Simulation summary

- NaY(SO4)2 (space group P21/m), at 300 K: r2SCAN κph 1.9 W/mK, phonon thermal conductivity of the isotopically pure crystal 1.9 W/mK, lattice heat diffusivity 0.88 mm²/s, heat capacity at constant volume (Cv) 2.16 MJ/(m³ K)